We ran r2SCAN on Cd2Sn2AsP3 (space group C2) and found that its volume of the conventional unit cell is 419.0 Å³ and its number of formula units Z is 2.

When ordered In0.2Ga0.8P (space group R3m) is calculated with PET-OMat-S (machine-learned potential), the cell volume (hexagonal axes, 30 atoms) is 658.6 Å³ and the volume per atom is 21.95 Å³.

We ran PBEsol on Nb5CrMn4 (space group P4/mmm) and found that its cell volume V (Z = 1) is 139.5 Å³.

We ran HSE06 on MgHg3Te4 (space group P-43m) and found that its unit-cell volume is 279.8 Å³ and its number of formula units Z is 1.

We ran r2SCAN on Ta2NiP (space group Pnma) and found that its volume of the unit cell (Z = 4) is 227.8 Å³ and its volume per atom is 14.24 Å³.

When In3AlSb2Te6 (space group C2/m) is calculated with r2SCAN, the unit cell volume is 744.8 Å³ and the number of formula units Z is 2.

When La5Sn3Se (space group P63/mcm) is calculated with LDA, the volume of the conventional unit cell (Z = 2) is 536.0 Å³.

When BaCe2FeS5 (space group I4/mcm) is calculated with r2SCAN, the unit cell volume is 851.8 Å³ and the number of formula units Z is 4.